Simulation summary

We ran PET-OMat-S (machine-learned potential) on MgAg2SnTe3Se [Ama2] and found that its speed of sound (shear waves, polycrystal) is 1.528 km s⁻¹ and its Debye temperature from elastic constants is 159.8 K.